First-principles data

Crystal & Symmetry & Method & Result \\
\hline
AlNaSi & P4/nmm & r2SCAN & cell volume V (6 atoms) 123.7 Å³; volume per atom 20.61 Å³ \\
hafnium germanate (HfGeO$_4$) & P2$_1$2$_1$2 & PET-OMat-S (machine-learned potential) & cell volume V 131.8 Å³; number of atoms in the cell 12 \\
BiI3 & Cmcm & r2SCAN+D4 & cell volume V 663.5 Å³; number of atoms in the cell 16; volume per atom 41.47 Å³ \\
Hg$_5$Ra & P6/mmm & r2SCAN & cell volume V (Z = 1) 178.9 Å³ \\
FeHfCu$_6$Sb$_4$ & I4mm & MACE-MPA-0 (machine-learned potential) & cell volume V 422.5 Å³; number of formula units Z 2; volume per atom 17.60 Å³ \\
zirconium silicate (ZrSiO$_4$) & P2$_1$/c & PBEsol & cell volume V 120.3 Å³; number of atoms in the cell 12 \\
ThN & P63/mmc & r2SCAN & cell volume V (4 atoms) 69.84 Å³; volume per atom 17.46 Å³ \\
GeSnC & P3m1 & PBEsol & cell volume V 110.6 Å³; number of atoms in the cell 6 \\
ThNa$_2$Cl$_6$ & P-31m & HSE06+D3(BJ) & cell volume V (9 atoms) 246.5 Å³ \\
copper(III) fluoride (CuF$_3$) & R-3c & r2SCAN & cell volume V (hexagonal axes) 266.2 Å³; number of atoms in the cell 24 \\
V$_2$Cu$_3$Cs$_2$Se$_8$ & C2 & r2SCAN & cell volume V 858.0 Å³; number of atoms in the cell 30 \\
TaNiB & Cmcm & r2SCAN+rVV10 & cell volume V 130.8 Å³; number of atoms in the cell 12 \\